DFT results

Compound & Symmetry & Functional & Electron mean free path at 300 K [nm] \\
\hline
Ti5ReOs4 & R-3m & phonons alone in PBEsol, at 300 K & 32.4 \\